When InGa5P4As2 [P3m1] is calculated with DFT (r2SCAN), the cell volume V is 263.3 Å³ and the number of formula units Z is 1.
We ran DFT (PBE) on orthorhombic Co2 Ir1 Mn2 Ta1 [#51] and found that its conventional cell volume (12 atoms) is 158.5 Å³.
We ran hybrid DFT (HSE06) on monoclinic Al1 P1 Si1 [#8] and found that its unit cell volume (Z = 4) is 245.8 Å³.
When Sc4In3Al [P4/mmm] is calculated with DFT (r2SCAN), the unit cell volume (8 atoms) is 172.2 Å³ and the volume per atom is 21.53 Å³.
When tetragonal Cu1 F6 Gd1 [#87] is calculated with DFT (r2SCAN), the unit cell volume is 260.3 Å³ and the number of atoms in the cell is 16.
When H2InIBr4 [P1] is calculated with r²SCAN+D3(BJ), the volume of the conventional unit cell (8 atoms) is 244.2 Å³.
When monoclinic Al4 As2 Cd1 P1 Sb1 Se1 [#6] is calculated with DFT (PBEsol), the unit cell volume (Z = 2) is 488.6 Å³.
We ran DFT (r2SCAN) on InAl5As3Bi3 [P3m1] and found that its unit cell volume is 339.1 Å³ and its number of atoms in the cell is 12.
We ran DFT (PBEsol) on tetragonal B1 In1 Li2 S4 [#82] and found that its unit cell volume is 295.4 Å³ and its number of atoms in the cell is 16.
When orthorhombic Hg1 S1 Te1 Zn1 [#25] is calculated with PET-OMAD-S (machine-learned potential), the unit cell volume is 105.6 Å³ and the number of formula units Z is 1.
We ran rev-vdW-DF2 on trigonal C2 Ge2 Si3 Zr1 [#156] and found that its unit cell volume is 243.2 Å³ and its number of formula units Z is 2.
We ran DFT (r2SCAN) on Cs3Ag2AuSb2 [C2/m] and found that its unit cell volume (16 atoms) is 601.8 Å³.
We ran DFT (PBEsol) on cubic Ag1 Sb1 Sn1 [#216] and found that its conventional cell volume (12 atoms) is 305.2 Å³.
When orthorhombic Co2 Fe3 Zr1 [#44] is calculated with MACE-MPA-0 (machine-learned potential), the unit cell volume is 159.3 Å³ and the number of formula units Z is 2.
When hexagonal vanadium disilicide is calculated with DFT (LDA), the volume of the unit cell (9 atoms) is 110.3 Å³.
When hexagonal In2 La1 Rh3 [#191] is calculated with DFT (r2SCAN), the volume of the conventional unit cell (Z = 1) is 124.3 Å³.